| crystal | symmetry | functional | result |
|---|---|---|---|
| monoclinic Ga3InO16V4 | C2 | PBEsol | conventional cell volume 479.1 Å³; number of formula units Z 2 |
| rock-salt BaO | Fm-3m | PBEsol | cell volume 168.0 Å³; number of atoms in the cell 8; volume per atom 21.01 Å³ |